DFT results

HgZn3Te4 (Pmn21), V on Zn's site, site 2a at 0 0.83 0.5, in the growth that favours it most by r²SCAN+rVV10 with HSE06 band edges (remark: further charges may be stable) -> formation energy with Fermi level at valence band top (charge +2) 0.86 eV, formation energy with Fermi level at valence band top (charge +1) 0.38 eV, formation energy with Fermi level at valence band top (charge 0) 1.12 eV, formation energy with Fermi level at valence band top (charge -1) 2.89 eV, formation energy with Fermi level at valence band top (charge -2) 5.18 eV
MnO₆SrTe (P312) by r²SCAN+rVV10 -> net magnetic moment 0.33 μB per atom
GeIn₂La (P4mm) by r2SCAN meta-GGA -> nearest neighbours (In–Ge) 2.98 Å, nearest neighbours (La–Ge) 3.19 Å
ordered Cu₂Se₂.₅S₀.₅ (Pmmn) by r2SCAN meta-GGA -> volume 19.3 Å³ per atom
AsO₈Sc₂V (I4̄m2), p-type carriers by r²SCAN + SOC -> Seebeck coefficient at 300 K (doping 1e+18 per cm³) 678 μV/K, Seebeck coefficient at 300 K (doping 1e+19 per cm³) 480 μV/K, Seebeck coefficient at 300 K (doping 1e+20 per cm³) 284 μV/K, Seebeck coefficient at 300 K (doping 1e+21 per cm³) 116 μV/K
MnRh₄Sc₃ (P4/mmm) by r2SCAN meta-GGA -> colour CIELAB (L*) 73, colour CIELAB (a*) 7, colour CIELAB (b*) 11, colour CIELAB (C*) 13
Na3CoO2 (P42/mnm), at 300 K by r2SCAN meta-GGA -> lattice thermal conductivity 2.2 W/(m K), isotopically pure lattice thermal conductivity 2.2 W/(m K), lattice thermal conductivity in 100 nm grains 1.8 W/(m K), lattice thermal diffusivity 1.0 mm²/s, isochoric heat capacity 2.14 MJ/(m³ K), heat capacity weighted anharmonic linewidth percent of frequency 4.1
Br₆KPbTb (P3̄1c) by r²SCAN+rVV10 (remark: 4f levels left out) -> energy above hull 31 meV/atom, density 4.45 g/cm³, formation energy with spin-orbit coupling -1.706 eV/atom